Calculated properties

| formula | symmetry | functional | result |
|---|---|---|---|
| HfNbMo2C4 | Pmm2 | DFT (r2SCAN) | calculated band gap E_g 0.00 eV |
| rhombohedral Pu2SeF4 | R-3m | DFT (r2SCAN) | energy above the ground-state hull 5 meV per atom; crystal binding energy relative to isolated atoms 5.44 eV/atom; mass density 9.59 g/cm^3; ΔE_f with SOC -3.615 eV/atom |
| tetragonal Ni2MgSc2 | P4/mbm | DFT (r2SCAN) | modulus of elasticity in shear 25.3 GPa; Young's modulus E 69.4 GPa; lateral contraction ratio ν 0.37; mass density 4.51 g/cm^3; bulk modulus −V(∂P/∂V) 90.2 GPa; universal anisotropy 1.3 |
| La3Cu2Au | P-3m1 | DFT (r2SCAN) | average QTAIM charge of La 1.32 e; average QTAIM charge of Cu -1.13 e; average QTAIM charge of Au -1.69 e |